Computed values

compound; space group; method; result
orthorhombic Ba₂CaSn₃O₉; Cmmm, No. 65; MACE-MPA-0 (machine-learned potential); conventional cell volume (Z = 2) 427.1 Å³
trigonal Sn₃C₂Ge; P3m1, No. 156; DFT (PBEsol); "volume of the unit cell 234.5 Å³; number of atoms in the cell 12"
CaIrO3-type MgGeO₃; -; DFT (PBEsol); "volume of the unit cell 183.5 Å³; number of atoms in the cell 20; volume per atom 9.176 Å³"
monoclinic CeTh₂C₆; C2/c, No. 15; r2SCAN meta-GGA; "volume of the conventional unit cell 558.7 Å³; number of atoms in the cell 36"
tetragonal Bi; I4₁/amd, No. 141; r²SCAN+rVV10; "cell volume V 130.8 Å³; number of atoms in the cell 4"
monoclinic Rb₂KZr₂I₇; C2/c, No. 15; r²SCAN+rVV10; "unit cell volume 3791 Å³; number of atoms in the cell 96"
tetragonal Sn₂SrCaZr₄O₁₂; I4/mmm, No. 139; DFT-LDA; "volume of the unit cell 553.2 Å³; number of formula units Z 2; volume per atom 13.83 Å³"
orthorhombic ScInAl₂O₆; Pna2₁, No. 33; r2SCAN meta-GGA; "unit-cell volume 439.2 Å³; number of formula units Z 4"
Fe2B5C7; Amm2; DFT (PBEsol); volume of the conventional unit cell (Z = 2) 219.8 Å³
triclinic C₁₇H₁₂ClNO; P1̄, No. 2; r²SCAN+rVV10; unit-cell volume (Z = 2) 637.4 Å³
orthorhombic AgCuAu₂Sn₂; Immm, No. 71; PET-OMat-S (machine-learned potential); "cell volume 238.0 Å³; number of formula units Z 2"
tetragonal Rh₄Ni; I4/m, No. 87; r²SCAN+rVV10; "volume of the unit cell 130.1 Å³; number of atoms in the cell 10; volume per atom 13.01 Å³"
SrAg6Zn6; Immm; r2SCAN meta-GGA; unit-cell volume (Z = 2) 447.5 Å³
trigonal ScCu₂GaO₄; P3̄m1, No. 164; DFT (PBE); "unit-cell volume 98.38 Å³; number of atoms in the cell 8"
monoclinic V₃Co₂Ir; C2/m, No. 12; r2SCAN meta-GGA; "unit-cell volume 146.6 Å³; number of formula units Z 2; volume per atom 12.21 Å³"
orthorhombic ZrGe₂O₆; Pbcn, No. 60; r2SCAN meta-GGA; unit cell volume (Z = 4) 358.9 Å³
Ta; Im-3m; LAK; unit cell volume (2 atoms) 38.01 Å³
orthorhombic TaMoIrAg; Pmm2, No. 25; DFT (PBE); "cell volume V 64.45 Å³; number of atoms in the cell 4; volume per atom 16.11 Å³"
orthorhombic Sc₃As₂S; Immm, No. 71; DFT-LDA; "conventional cell volume 221.2 Å³; number of formula units Z 2"
tetragonal ZrNbAl; I4/mmm, No. 139; HSE12s; "cell volume V 231.5 Å³; number of atoms in the cell 12; volume per atom 19.29 Å³"
tetragonal Y₂Zr₂BiSb; I4mm, No. 107; DFT (PBEsol); unit cell volume (Z = 2) 299.5 Å³
orthorhombic Ag₂SnPbTe₄; Fmm2, No. 42; r2SCAN meta-GGA; "unit cell volume (32 atoms) 1169 Å³; volume per atom 36.54 Å³"
Ni3N; R-3c; r2SCAN meta-GGA; "conventional cell volume (hexagonal axes, 24 atoms) 232.1 Å³; volume per atom 9.670 Å³"
GaZr3N5; P63/mmc; r2SCAN meta-GGA; "unit cell volume (Z = 2) 234.5 Å³; volume per atom 13.03 Å³"